First-principles data

Task: estimate the r2SCAN result for cubic As3 Yb4 in I-43d, cubic.
Answer: unscreened plasma energy of free electrons 0.65 eV, lowest plasmon 15.39 eV, sunlight absorbed by an opaque piece 63 %, daylight through a 10 nm film 58 % and mean interband ε2 from 800 to 2500 nm 6.2

Q: What does r2SCAN+rVV10 give for tetragonal Cl2 Mn2 Te1 in I-4m2, tetragonal?
A: The volume is 26.8 Å³/atom.

Q: What does r2SCAN give for hexagonal K1 Mo12 S26 Sc1 in P-6, hexagonal?
A: The volume is 24.2 Å³/atom.

Task: estimate the r2SCAN result for cubic Ba3 Bi1 O1 in Pm-3m, cubic.
Answer: superconducting gap 0.029 meV, London penetration depth 69 nm, coherence length 2600 nm, Sommerfeld coefficient with phonon enhancement 9.4 mJ/(K² mol of formula units), states of both spins at Fermi level 0.57 per eV per atom and plasma energy 3.4 eV

Q: What does r2SCAN+D4 give for orthorhombic Hf1 Po4 Te1 in Cmcm, orthorhombic?
A: The net moment is 0.00 μB/atom.

Q: What does r2SCAN give for orthorhombic As1 Co1 Te1 in Pmn2_1, orthorhombic?
A: The nearest neighbours (Co–As) is 2.38 Å and the nearest neighbours (Co–Te) is 2.51 Å.

Task: estimate the r2SCAN+D4 result for a neutral F self-interstitial (F_i) in trigonal F6 Li1 Rb1 Si1 in P312, trigonal (27-atom cell, from the pure elements).
Answer: defect formation energy 0.59 eV

Q: What does r2SCAN with HSE06 band edges give for O-site F (F_O) in monoclinic O15 Pd5 Sr6 in C2, monoclinic (site 4c at 0.14 0.85 0.85, in equilibrium with the phases into which the crystal would decompose)?
A: The formation energy with Fermi level in mid gap is 0.93 eV.

Task: estimate the r2SCANh result for Cs2LuGaO4 in P1.
Answer: static permittivity 10.7

Task: estimate the HSE06 result for tetragonal Au12 Cr1 Pd3 in P4/mmm, tetragonal.
Answer: calculated band gap 0.00 eV

Q: What does r2SCAN give for orthorhombic O6 Si1 W2 in Fddd, orthorhombic?
A: The density is 9.41 g/cm³, the energy above competing phases is 225 meV/atom, the cohesive energy is 6.37 eV/atom and the states at Fermi level is 0.08 per eV per atom.

Task: estimate the r2SCAN+rVV10 and r2SCAN result for monoclinic As3 Ba2 Cd2 in C2/m, monoclinic.
Answer: electron Frohlich coupling 0.509, electron polaron binding 10 meV, electron polaron mass 0.26 m_e, hole Frohlich coupling 0.688, hole polaron binding 14 meV and hole polaron mass 0.42 m_e

Q: What does r2SCAN give for monoclinic Ba1 Bi1 F7 Mg1 in P2_1/c, monoclinic (at 300 K)?
A: The lattice thermal conductivity is 0.89 W/(m K), the isotopically pure lattice thermal conductivity is 0.89 W/(m K), the lattice thermal conductivity in 100 nm grains is 0.86 W/(m K), the lattice thermal diffusivity is 0.36 mm²/s, the isochoric heat capacity is 2.49 MJ/(m³ K) and the heat capacity weighted anharmonic linewidth percent of frequency is 7.7.

Q: What does r2SCAN+rVV10 give for orthorhombic Ba1 Ho1 Li1 Te3 in Cmcm, orthorhombic?
A: The hole mass (along c) is 0.28 m_e, the hole mass (along a) is 0.81 m_e and the hole mass (along b) is 1.0 m_e.

Task: estimate the LDA result for orthorhombic Pt2 Ta1 in Cmcm, orthorhombic (+4.5% shear strain between [001] and [100]).
Answer: density of states within about 0.2 eV of the Fermi level 0.412 states/eV per atom

Task: estimate the r2SCAN with HSE06 band edges result for Zn-site Pm (Pm_Zn) in tetragonal ordered Mg0.25Zn0.75Se in I-42m, tetragonal (site 4d at 0 0.5 0.25, in the growth that favours it most).
Answer: formation energy with Fermi level in mid gap 1.07 eV

Task: estimate the r2SCAN result for orthorhombic As2 In3 N1 in Cmc2_1, orthorhombic.
Answer: volume 23.3 Å³/atom

Q: What does HSE06 give for trigonal Cl6 Ho1 In1 Sn1 in P312, trigonal (remark: 4f levels left out)?
A: The calculated band gap is 4.04 eV.

Task: estimate the r2SCAN+rVV10 result for cubic Ag1 Ba1 Sb1 Sr1 in F-43m, cubic.
Answer: bulk modulus 35 GPa

Q: What does HSE06 + SOC give for n-type carriers in monoclinic Sb2Se3 (antimony selenide) in P2_1/m, monoclinic?
A: The Seebeck coefficient at 600 K (doping 1e+18 per cm³) is -349 μV/K, the Seebeck coefficient at 600 K (doping 1e+19 per cm³) is -220 μV/K, the Seebeck coefficient at 600 K (doping 1e+20 per cm³) is -125 μV/K and the Seebeck coefficient at 600 K (doping 1e+21 per cm³) is -64 μV/K.

Q: What does r2SCAN give for Mn2V3O8 in P63mc?
A: The volume is 10.6 Å³/atom.

Task: estimate the r2SCAN+rVV10 result for melt-quenched amorphous Ge17Te33Se50 (remark: a learned potential made the glass; this method failed its lab check; its conductivities tend to be low).
Answer: Allen-Feldman thermal conductivity (600 K) 0.129 W/(m K)

Task: estimate the r2SCAN result for monoclinic Rh1 Sc1 Y3 in C2/m, monoclinic.
Answer: volume 28.3 Å³/atom

Task: estimate the r2SCAN+rVV10 result for pyrite-type PdSb2(110) on a hexagonal NiSb(10-10) substrate.
Answer: work of separation 1.46 J/m², shortest distance across 2.50 Å and contact potential -0.01 eV

Task: estimate the HSE06 + SOC result for holes in K3HSe2O8 in C2/c.
Answer: Seebeck coefficient at 600 K (doping 1e+18 per cm³) 770 μV/K, Seebeck coefficient at 600 K (doping 1e+19 per cm³) 572 μV/K, Seebeck coefficient at 600 K (doping 1e+20 per cm³) 374 μV/K and Seebeck coefficient at 600 K (doping 1e+21 per cm³) 181 μV/K

Q: What does r2SCAN give for tetragonal Ge3 In1 La2 Ni4 in P-4m2, tetragonal?
A: The unscreened plasma energy of free electrons is 4.08 eV, the least unscreened plasma energy over polarisations is 3.28 eV, the lowest plasmon is 14.28 eV, the plasmonic quality −ε1/ε2 at 633 nm is 0.09, the sunlight absorbed by an opaque piece is 43 % and the daylight through a 10 nm film is 35 %.

Task: estimate the r2SCAN+rVV10 result for AsS2 in P21.
Answer: bulk over shear modulus 1.44, longitudinal sound speed 3.17 km/s, transverse sound speed 1.91 km/s, mean sound speed 2.11 km/s, Debye temperature 222 K and minimum lattice thermal conductivity 0.48 W/(m K)

Task: estimate the r2SCAN+U result for orthorhombic Cu1 Ge1 Ni1 O4 in Imma, orthorhombic.
Answer: density 6.05 g/cm³ and energy above competing phases 48 meV/atom

Q: What does r2SCAN give for HoHO in F-43m?
A: The mean longitudinal polar phonon is 87 meV.

Task: estimate the r2SCAN with HSE06 band edges result for N vacancy in BaHfN2 in P4/nmm (site 2c at 0.25 0.25 0.68) (remark: further charges may be stable).
Answer: zero phonon line (electron capture at charge +2) 1.23 eV, relaxation energy (electron capture at charge +2) 0.36 eV, mean phonon energy (electron capture at charge +2) 54 meV, lower bound on the Huang Rhys factor (electron capture at charge +2) 6.7, classical barrier to nonradiative capture (electron capture at charge +2) 0.53 eV and emission peak if radiative (electron capture at charge +2) 0.87 eV

Q: What does r2SCAN give for orthorhombic Ga1 Nb1 V4 in Cmmm, orthorhombic (remark: metallic, and in good metals electrons carry most of the heat)?
A: The bulk over shear modulus is 1.87, the longitudinal sound speed is 5.54 km/s, the transverse sound speed is 3.09 km/s, the mean sound speed is 3.44 km/s, the Debye temperature is 419 K and the minimum lattice thermal conductivity is 1.1 W/(m K).

Task: estimate the r2SCAN shifted to the HSE06 gap result for tetragonal N4 Np2 Sr1 in I4_1/amd, tetragonal.
Answer: calculated onset above band gap 0.03 eV, onset of direct absorption at 10 per μm 2.45 eV, direct absorption at 589 nm 0.00 per μm and efficiency of an ideal solar cell 0.5 μm thick by direct absorption 14.3 %